formula & symmetry & theory & real part of the relative permittivity at 633 nm & optical dielectric constant (imaginary part, 633 nm) \\
\hline
HfTaIr & No. 59 & r2SCAN & -1.6 & 21 \\
SrPt3Ge2 & P6/mmm & r2SCAN & -7.8 & 13 \\
TiNb2AlB8 & P6/mmm & r2SCAN & -1.6 & 24 \\
Ca3RhGa3 & No. 12 & r2SCAN & -4.7 & 15 \\